With DFT-LDA, we obtain for wurtzite CdTe [P63mc] a conventional cell volume (Z = 2) of 132.8 Å³ and a volume per atom of 33.19 Å³.
Calculations on AlAuAc [Pnma] with r²SCAN yield a cell volume of 301.1 Å³, a number of atoms in the cell of 12 and a volume per atom of 25.09 Å³.
With r²SCAN, we obtain for HgAl2PbBr4 [C2/m] a volume of the unit cell of 540.9 Å³ and a number of formula units Z of 2.
With r²SCAN, we obtain for CrZrGe [P-62m] a unit cell volume of 152.5 Å³ and a number of atoms in the cell of 9.
With GGA-PBEsol, we obtain for Lu3GeSe2 [Immm] a volume of the conventional unit cell of 264.6 Å³ and a number of atoms in the cell of 12.
Calculations on PbSrCu2Lu2Se6 [Amm2] with WC yield a cell volume V (24 atoms) of 551.2 Å³.
Calculations on ScYNiSiO6 [R3] with PET-OMat-S (machine-learned potential) yield a volume of the conventional unit cell (hexagonal axes, 30 atoms) of 310.5 Å³.
Calculations on hafnium germanate [P-4m2] with BLYP yield a unit cell volume (Z = 1) of 68.91 Å³ and a volume per atom of 11.48 Å³.
With r²SCAN, we obtain for Ru8Nb4TaTi3 [P4mm] a cell volume V of 244.5 Å³, a number of formula units Z of 1 and a volume per atom of 15.28 Å³.
Calculations on AlGa3N4 [Cm] with PET-OMat-S (machine-learned potential) yield a volume of the unit cell of 183.5 Å³, a number of formula units Z of 2 and a volume per atom of 11.47 Å³.
Calculations on CdZnTe2 [P-4m2] with MACE-MPA-0 (machine-learned potential) yield a volume of the conventional unit cell of 132.7 Å³ and a number of formula units Z of 1.
With r²SCAN+D4, we obtain for Y4C3Br4 [P-1] a unit cell volume of 257.0 Å³ and a number of formula units Z of 1.
With PET-OMat-S (machine-learned potential), we obtain for HfSi4C5 [P3m1] a cell volume V of 115.8 Å³ and a number of formula units Z of 1.
With revPBE, we obtain for Si-wadeite (potassium tetrasilicate) a unit cell volume of 385.8 Å³ and a number of atoms in the cell of 30.
Calculations on InSc3O6 [R3] with SevenNet-l3i5+D3(BJ) (machine-learned potential) yield a unit cell volume (hexagonal axes) of 362.1 Å³ and a number of formula units Z of 3.
Calculations on ScRuGa2 [Fm-3m] with revPBE yield a volume of the conventional unit cell (16 atoms) of 256.8 Å³ and a volume per atom of 16.05 Å³.